First-principles data

When the AlSb0.0625As0.9375/GaSb0.125As0.875 heterojunction on a (001) GaAs substrate is calculated with HSE06 + spin-orbit coupling, the electron barrier from the first layer into the second is -0.087 eV, the hole barrier from the first layer into the second is -0.634 eV, the theoretical first layer's gap is 1.778 eV and the theoretical second layer's gap is 1.057 eV.
We ran r2SCAN with HSE06 band edges on Al on Hf's site in RbHfF5 in Cmce and found that its unpaired electrons (charge +2) is 1, its unpaired electrons (charge 0) is 1 and its unpaired electrons (charge -1) is 0.00.
When ordered Ge0.8Si0.2 in I4/mmm is calculated with BLYP, the density of states within about 0.2 eV of the Fermi level is 0.392 states/eV per atom.
When Ca8Al3 in P-1 is calculated with DFT (r2SCAN), the resistivity times mean free path along worst axis is 62.8 ×10⁻¹⁶ Ω m² and the spin polarisation of current is 0.0 %.
When Y4GaSbTe2 in P2/m is calculated with r2SCAN+rVV10, the interband ε2 (3 eV) is 8.5 and the interband ε2 (5 eV) is 9.1.
We ran r2SCAN+U on Ca2NiNbO6 in P21/m and found that its net moment is 0.10 μB per atom.
We ran r2SCAN+rVV10 shifted to the HSE06 gap on SrB2Se6 in Cmce and found that its theoretical onset above band gap is 0.52 eV, its onset of direct absorption at 10 per μm is 3.15 eV, its direct absorption at 589 nm is 0.00 per μm and its efficiency of an ideal solar cell 0.5 μm thick by direct absorption is 6.5 %.
When Rb2Li14Pb3O14 in Immm (at 300 K) is calculated with DFT (r2SCAN), the lattice thermal conductivity within one 100 nm grain (a) is 1.9 W/(m K), the lattice thermal conductivity within one 100 nm grain (b) is 1.8 W/(m K) and the lattice thermal conductivity within one 100 nm grain (c) is 1.5 W/(m K).
When disodium hexachlorostannate (Na2SnCl6) in P-31m is calculated with SevenNet-0 (machine-learned potential), the highest zone-centre vibration of the computed cell is 278.2 cm⁻¹.
We ran DFT (r2SCAN) on the (120) surface of AgGaSi2As2P2 in C2 and found that its surface energy is 0.72 J/m².
We ran DFT (r2SCAN) on the In 3d core level of eta-Cu2In in P63/mmc (reference: indium, in space group 139) and found that its binding energy from the Fermi level is 444.09 eV, its binding energy shift is 0.19 eV, its initial state part of the shift is 0.13 eV and its screening part of the shift is 0.06 eV.
We ran r2SCAN+rVV10 and HSE06 on La3AlVSe7 in P63 and found that its largest longitudinal e is 1.19 C/m², its largest longitudinal d is 52.3 pC/N, its largest shear d is 58.5 pC/N, its size of hydrostatic d is 7.0 pC/N, its largest longitudinal g is 247 mV m/N and its largest thickness coupling k2 is 13.9 %.